Calculated properties

AlGaIn₂Se₆ (space group Cm)
functional: r²SCAN
unit cell volume: 492.8 Å³
number of formula units Z: 2